Calculated properties

Crystal; Space group; Method; Partial DOS of Ti 3d states at E_F per eV and Ti atom; Partial DOS of V 3d states at E_F per eV and V atom; Partial DOS of C 2p states at E_F per eV and C atom; Partial DOS of S 3p states at E_F per eV and S atom
monoclinic V₂Ti₄C₃S₃; No. 15; r2SCAN meta-GGA; 0.59; 0.94; 0.051; 0.074